DFT results

We ran HSE06 on RbBa2TaO5 [Immm, no. 71] and found that its calculated band gap is 4.80 eV.